{"compound": "P-6m2 MoP(0001)/P-3m1 MgCl₂(0001) interface, fit 2", "method": "r2SCAN+rVV10", "remark": "this method failed a lab check: work of separation", "work of separation [J/m²]": 0.362}
{"compound": "LuCuSn", "space_group": "P63mc", "method": "DFT (r2SCAN)", "quadrupole coupling size (Cu) [MHz]": 1.51, "highest NQR line (Cu) [MHz]": 0.754, "field gradient Vzz (Sn) [×10²¹ V/m²]": 6.54, "field gradient's asymmetry (Sn)": 0.00}
{"compound": "NpCaO₄", "space_group": "C2/m", "method": "r2SCAN+U", "density [g/cm³]": 7.40, "energy above competing phases [meV/atom]": 23}
{"compound": "Sr2SnO2Se2", "space_group": "C2/m", "system": "at 300 K", "method": "DFT (r2SCAN)", "median free path (heat carriers) [nm]": 18, "median speed (heat carriers) [km/s]": 2.2, "median lifetime (heat carriers) [ps]": 8.1}
{"compound": "Hf₆C", "space_group": "P-31m", "method": "DFT (r2SCAN)", "field gradient Vzz (Hf) [×10²¹ V/m²]": -25.4, "field gradient's asymmetry (Hf)": 0.16, "quadrupole coupling size (Hf) [MHz]": 2067, "highest NQR line (Hf) [MHz]": 442, "field gradient Vzz (C) [×10²¹ V/m²]": -0.43, "field gradient's asymmetry (C)": 0.00}
{"compound": "Np₄US₁₀", "space_group": "I4/m", "method": "DFT (r2SCAN)", "hole mass (in the ab plane) [m_e]": 15, "hole mass (along c) [m_e]": 3.2}
{"compound": "InTlFr₂Cl₆", "space_group": "Fm-3m", "method": "r2SCAN+rVV10", "nearest neighbours (In–Cl) [Å]": 2.52, "nearest neighbours (Tl–Cl) [Å]": 2.99, "nearest neighbours (Fr–Cl) [Å]": 3.90}
{"compound": "BiAsSe", "space_group": "C2/m", "method": "r2SCAN+rVV10", "energy of formation [eV per atom]": -0.17}
{"compound": "Al5P2As3", "space_group": "I-4m2", "method": "vdW-DF2", "hole mass (harmonic mean over directions) [m_e]": 0.282}
{"compound": "RhNi", "space_group": "I41/amd", "method": "r2SCAN+rVV10", "density of states within about 0.2 eV of the Fermi level [states/eV per atom]": 1.554, "mean Fermi velocity [10⁵ m/s]": 2.644}
{"compound": "Cd3HgTe4", "space_group": "P-43m", "method": "Stillinger-Weber (force field)", "volume [Å³ per atom]": 33.9}
{"compound": "Al₂MgGeO₆", "space_group": "C2/c", "method": "r2SCAN shifted to the HSE06 gap", "refractive index at 589 nm (at 3° from a)": 1.67, "refractive index at 589 nm (along b)": 1.68, "refractive index at 589 nm (nearly perpendicular to the ab plane)": 1.73}
{"compound": "Ga₂CuAsSe₂", "space_group": "Cmc2₁", "method": "DFT (r2SCAN)", "non-polar reference's energy above the crystal [meV/atom]": 244}
{"compound": "BiY₆O₁₂", "space_group": "R-3", "method": "SevenNet-l3i5 (machine-learned potential)", "lowest optical phonon at the zone centre (negative if imaginary) [cm⁻¹]": 109.2}
{"compound": "Ca2Pt4Ga3Ge", "space_group": "P-4m2", "method": "DFT (r2SCAN)", "energy of formation [eV per atom]": -0.92}
{"compound": "Ag₅YSr₂S₆", "space_group": "C2/m", "system": "Li incorporated on the Sr sublattice", "method": "r2SCAN with HSE06 band edges", "transition level above valence band (0/-1) [eV]": 0.06, "transition level below conduction band (0/-1) [eV]": 2.23}
{"compound": "Al₂In₄AsPSb₄", "space_group": "C2", "method": "SG4", "transverse speed of sound in a polycrystal [km/s]": 2.135, "elastic Debye temperature [K]": 229.3}
{"compound": "Zr5AgGe3", "space_group": "P63/mcm", "method": "DFT (r2SCAN)", "colour CIELAB (L*)": 77, "colour CIELAB (a*)": -2, "colour CIELAB (b*)": 7, "colour CIELAB (C*)": 7}
{"compound": "MnCrTaTi", "space_group": "F-43m", "method": "DFT (r2SCAN)", "states at the Fermi level per eV per atom of its element (Ti 3d)": 0.81, "states at the Fermi level per eV per atom of its element (Ta 5d)": 0.46, "states at the Fermi level per eV per atom of its element (Cr 3d)": 1.19, "states at the Fermi level per eV per atom of its element (Mn 3d)": 0.63}
{"compound": "TiHf₅N₅ (100) surface", "space_group": "C2/m", "system": "slab thickness = 14.1 Å", "method": "optB88-vdW", "density of states within about 0.2 eV of the Fermi level [states/eV per atom]": 0.453}
{"compound": "PtMg₅", "space_group": "P-62m", "method": "DFT (r2SCAN)", "plasma frequency [eV]": 6.46, "rms Fermi velocity [×10⁵ m/s]": 9.09, "resistivity times mean free path [×10⁻¹⁶ Ω m²]": 11.1, "lowest plasma frequency [eV]": 6.33, "highest plasma frequency [eV]": 6.73, "resistivity times mean free path along best axis [×10⁻¹⁶ Ω m²]": 10.3}
{"compound": "Na3DyTm2Te6", "space_group": "C2/m", "method": "r2SCAN+rVV10 shifted to the HSE06 gap", "refractive index at long wavelengths": 2.60, "electronic permittivity": 6.79, "refractive index at 589 nm": 2.91, "birefringence at long wavelengths": 0.171, "birefringence at 589 nm": 0.301, "onset of direct absorption at 1 per μm [eV]": 2.97}
{"compound": "amorphous Si23As10Te67", "method": "r2SCAN with HSE06's shift", "remark": "a learned potential made the glass; this method failed a lab check: Tauc gap, between like materials", "theoretical Tauc gap [eV]": 0.944}
{"compound": "L12 Ir₃Sc", "system": "under an applied pressure of 2 GPa", "method": "PET-OMAD-S (machine-learned potential)", "shear modulus (Hill average) [GPa]": 121.7, "Young's modulus (Hill average) [GPa]": 314.8, "elastic constant C11 [GPa]": 360.1, "elastic constant C12 [GPa]": 202.1, "elastic constant C44 [GPa]": 162.4, "Poisson's ratio (Hill average)": 0.294}